Computed values

When Li2ZnSn in F-43m is calculated with MS0, the cell volume V is 263.0 Å³, the number of atoms in the cell is 16 and the volume per atom is 16.44 Å³.
When TcIn in I4/mmm is calculated with revTPSS, the volume of the conventional unit cell (8 atoms) is 147.0 Å³.
We ran PET-MAD-S 1.6+D3(BJ) (machine-learned potential) on ScInSe3 in P3m1 and found that its unit cell volume (Z = 1) is 133.2 Å³.
When S in P3221 is calculated with PBE+D3(BJ), the unit-cell volume (3 atoms) is 69.98 Å³.